Simulation summary

With DFT-HSE06, we obtain for YPt4Ag (F-43m) a unit cell volume (24 atoms) of 424.0 Å³ and a volume per atom of 17.67 Å³.

With r²SCAN+rVV10, we obtain for InBi2Se4 (R-3m) a unit cell volume (hexagonal axes, 21 atoms) of 581.1 Å³.